First-principles data

Calculations on Ti3VO6 (space group R-3) (element: H) with r²SCAN yield a mean binding energy of hydrogen atoms in the host's interstices of -0.56 eV and a volumetric strain ΔV/V0 due to filling with H of 17.5 %.
Calculations on a film of TaSe₃(001) [P2₁/m] on HfO₂(101̄) [P2₁/c] with r²SCAN+rVV10 (remark: this method failed a lab check: work of separation) yield an ideal work of separation of 0.577 J m⁻².
With r²SCAN with HSE06 band edges, we obtain for interstitial H in Hf2N2Se (space group P63/mmc) (in the growth that favours it most) an energy of formation for net charge +1 with the electron chemical potential at the VBM of 0.68 eV and an energy of formation for net charge -1 with the electron chemical potential at the VBM of 2.59 eV.
Calculations on orthorhombic LaNi₂Al₃ (space group #63) with r²SCAN yield a (1/ρ)(dρ/dT) at 300 K of 0.37 % per K, a 77 K resistivity of 3.4 μΩ cm, a 8 nm wire resistivity at 300 K along the best of three axes of 33 μΩ cm, a current-weighted electron mean free path at 300 K of 9.3 nm, a Drude momentum relaxation time at 300 K of 19 fs and a κel at 300 K from the Wiedemann–Franz relation of 32 W/m·K.